First-principles data

a KBr(100) (Fm$\bar{3}$m)/Ca$_{4}$Sb$_{2}$O(001) (I4/mmm) heterostructure was studied in r²SCAN+rVV10 with HSE06 band edges, where its valence band lineup (KBr measured from Ca$_{4}$Sb$_{2}$O) equals -3.63 eV and its conduction band lineup (KBr measured from Ca$_{4}$Sb$_{2}$O) equals 0.520 eV. Within r²SCAN+rVV10 with HSE06 band edges, a HfS$_{2}$(0001) (P$\bar{3}$m1)/Cs$_{2}$O(0001) (R$\bar{3}$m) heterostructure is found to have a valence band lineup (HfS$_{2}$ measured from Cs$_{2}$O) of -1.06 eV and a conduction band lineup (HfS$_{2}$ measured from Cs$_{2}$O) of -1.49 eV. Within r²SCAN+rVV10 with HSE06 band edges, a GeTe(100) (Fm$\bar{3}$m)/CoCr$_{2}$O$_{4}$(100) (Fd$\bar{3}$m) heterostructure is found to have a valence band lineup (GeTe measured from CoCr$_{2}$O$_{4}$) of 2.04 eV and a conduction band lineup (GeTe measured from CoCr$_{2}$O$_{4}$) of -1.53 eV. I-42d AgGaS2(103) on I-42d CuInSe2(103) was studied in r²SCAN+rVV10 with HSE06 band edges (remark: not checked against measurements), where its valence band lineup (AgGaS$_{2}$ measured from CuInSe$_{2}$) equals -0.74 eV and its conduction band lineup (AgGaS$_{2}$ measured from CuInSe$_{2}$) equals 0.79 eV. Within r²SCAN+rVV10 with HSE06 band edges, a Si$_{2}$N$_{2}$O(100) (Cmc2$_{1}$)/ZnTe(110) (F$\bar{4}$3m) heterostructure is found to have a valence band lineup (Si$_{2}$N$_{2}$O measured from ZnTe) of -1.89 eV and a conduction band lineup (Si$_{2}$N$_{2}$O measured from ZnTe) of 2.73 eV. Fm-3m K2SiF6(110) on F-43m TiPtSn(110) was studied in r²SCAN+rVV10 with HSE06 band edges, where its valence band lineup (K$_{2}$SiF$_{6}$ measured from TiPtSn) equals -6.80 eV and its conduction band lineup (K$_{2}$SiF$_{6}$ measured from TiPtSn) equals 2.20 eV. a Ga$_{2}$O$_{3}$(0001) (R$\bar{3}$c)/ZnGeO$_{3}$(0001) (R$\bar{3}$) heterostructure was studied in r²SCAN+rVV10 with HSE06 band edges, where its valence band lineup (Ga$_{2}$O$_{3}$ measured from ZnGeO$_{3}$) equals 0.41 eV and its conduction band lineup (Ga$_{2}$O$_{3}$ measured from ZnGeO$_{3}$) equals 0.58 eV. an AlP(110) (F$\bar{4}$3m)/ZnSe(110) (F$\bar{4}$3m) heterostructure was studied in r²SCAN+rVV10, where its valence band lineup (AlP measured from ZnSe) equals -0.22 eV.